DFT results

| compound | space group | system | expt. | method | remark | result |
|---|---|---|---|---|---|---|
| Rb4ZnFe2GeS8 | P2 | - | - | r²SCAN | - | calculated density 3.15 g/cm^3; ΔE vs. competing phases 18 meV atom⁻¹; crystal binding energy relative to isolated atoms 3.64 eV/atom |
| ThAsBr | Pmmn, no. 59 | - | - | r²SCAN+rVV10 | - | magnetization M 0.0 μB per atom |
| tantalum tungsten silicide (TaWSi) | Pnma, no. 62 | - | - | PBE | - | ΔH_f -0.4 eV/atom |
| lead titanium oxide (PbTiO3) | P4mm, no. 99 | at 4 GPa | - | LDA | - | hole effective mass m_h* harmonically averaged over directions 0.427 m_0 |
| tetradymite-type Hf2PTe2 | R-3m | - | - | r²SCAN | - | ΔH_f -1.2 eV/atom |
| CaF2-type NiSi2(110) | - | 7.6 Å film | - | PBEsol | - | nearest-neighbor distance averaged over all atoms 2.309 Å; slab thickness between the outermost nuclei 5.696 Å; minimum interatomic distance 2.269 Å |
| Na6MgCl8 Suzuki phase | - | - | - | r²SCAN | - | cell volume per atom 23 Å^3/atom |
| rhombohedral Sb | R-3m | +2% biaxial strain in the (0001) plane, other dimensions held | - | PBEsol | doubtful: the k-mesh, or the interpolation on it, may be too coarse | density of states within about 0.2 eV of the Fermi energy 0.059 states/eV per atom |
| ZrB2O4F2 | Fmm2, no. 42 | - | - | HSE06 | - | cell volume per atom 12 Å^3/atom |
| Lu2SbSe3I3 | Cm | gap: HSE06, wavelength: 589, thickness: 500 | - | r²SCAN with independent particles and HSE06's gap, at 589 nm | - | refractive index at 589 nm (for photon energies below the direct gap) 2.93; birefringence at 589 nm (if below the direct band gap) 0.207 |
| intermetallic Ru2FeSn | Fm-3m, no. 225 | - | - | PBE | - | calculated density 10.37 g/cm^3; ΔE vs. competing phases 75 meV atom⁻¹; crystal binding energy relative to isolated atoms 5.39 eV/atom; total DOS at the Fermi energy 0.53 per eV per atom |
| sodium zinc gallium hydride (Na2ZnGaH2) | R3m, no. 160 | - | - | PBEsol, harmonic | - | lowest Γ-point optical phonon frequency (PBEsol, negative if imaginary) 134 cm^-1; ω_max(Γ) (PBEsol, no NAC) 1327 cm^-1; minimum phonon wavenumber over wave vectors that double the unit cell (DFT-PBEsol, negative when imaginary) 44 cm^-1; GGA-PBEsol frequency of the leading phonon instability (negative, 0 if absent) 0 cm^-1; PBEsol highest phonon frequency ω_max 1333 cm^-1; average phonon frequency (PBEsol) 351 cm^-1 |
| Gd2O2Te | I4/mmm | - | - | r²SCAN+rVV10 | - | ΔH_f -3.2 eV/atom |
| calcium platinum nitride (CaPtN) | P-6m2, no. 187 | - | - | r²SCAN+rVV10 | - | calculated density 7.07 g/cm^3; ΔE vs. competing phases 140 meV atom⁻¹; crystal binding energy relative to isolated atoms 5.10 eV/atom; total DOS at the Fermi energy 0.29 per eV per atom |
| Cd5S3Se2 | R3m, no. 160 | - | - | PBEsol | - | hole effective mass m_h* harmonically averaged over directions 0.213 m_0 |
| potassium barium bismuth chloride (KBaBiCl6) | Pc, no. 7 | - | - | r²SCAN+rVV10 | - | magnetization M 0.0 μB per atom |
| CsTlF2 | P21/m | - | - | r²SCAN+rVV10 | - | magnetization M 0.0 μB per atom |
| Cd2OF2 | Cc, no. 9 | - | - | HSE06 | - | calculated energy gap 2.6 eV |
| rhodium germanide (RhGe) | Pnma, no. 62 | (100)-oriented surface, 11.4 Å film | - | PBEsol | - | density of states within about 0.2 eV of the Fermi energy 0.578 states/eV per atom |
| MoRu2Al | Fm-3m | - | - | PBEsol | - | calculated density 9.724 g/cm^3; nearest-neighbor distance averaged over all atoms 2.622 Å; length of lattice vector a 6.055 Å; average Mo-site bond length (8 nearest neighbors) 2.622 Å |
| barium nickel oxide (BaNi3O6) | P-31m, no. 162 | - | - | r²SCAN+rVV10 | - | ΔH_f -1.5 eV/atom |
| sodium nitride (NaN3) | R-3m, no. 166 | started as R3m | formation enthalpy 21.7 kJ/mol (298.15 K) | rSCAN | doubtful: it includes the strain energy of another functional's geometry | ΔH_f -0.1 eV/atom |
| sodium magnesium tin telluride (Na2MgSnTe4) | Pmn21, no. 31 | - | - | r²SCAN+rVV10 | - | calculated density 3.88 g/cm^3; ΔE vs. competing phases 59 meV atom⁻¹; crystal binding energy relative to isolated atoms 2.90 eV/atom |
| lead iron fluoride (Pb2FeF6) | Cmce, no. 64 | - | - | r²SCAN+U | - | magnetization M 0.0 μB per atom |
| lithium vanadium oxide (Li2VO2) | P-3m1, no. 164 | - | - | r²SCAN+rVV10 | - | calculated density 3.76 g/cm^3; crystal binding energy relative to isolated atoms 4.87 eV/atom |
| potassium silver bismuth telluride (KAgBi2Te4) | R-3m, no. 166 | - | - | r²SCAN+rVV10 | - | cell volume per atom 33 Å^3/atom |
| Sc2SeI2 | P-3m1, no. 164 | - | - | r²SCAN | - | ΔH_f -1.6 eV/atom |
| silver niobium sulfide (Ag3NbS4) | P-43m, no. 215 | - | - | r²SCAN+rVV10 | - | calculated density 4.21 g/cm^3; ΔE vs. competing phases 41 meV atom⁻¹; crystal binding energy relative to isolated atoms 4.08 eV/atom |
| intermetallic VRe2 | P-3m1, no. 164 | no spin | - | r²SCAN | - | shear modulus of elasticity 154 GPa; Young's modulus E 401 GPa |
| tungsten molybdenum carbide (WMoC) | P3m1, no. 156 | - | - | r²SCAN | - | density of states within about 0.2 eV of the Fermi energy 0.453 states/eV per atom; mean Fermi speed 6.764 10⁵ m/s; isotropic shear modulus μ (Hill approximation) 162.4 GPa; VRH-averaged elastic modulus E 414.6 GPa; stiffness matrix element C11 524.6 GPa; stiffness matrix element C12 151.1 GPa |
| C40 TaSi2 | - | - | - | r²SCAN | - | density of states within about 0.2 eV of the Fermi energy 0.340 states/eV per atom |
| barium titanium tin oxide (BaTi2SnO6) | R3m, no. 160 | - | - | r²SCAN | - | calculated Kane energy at the minimum direct band gap 0.10 eV |